First-principles data

[r²SCAN] ScNb3Se6 (P63/mcm): average volume per atom = 21.5 Å3/atom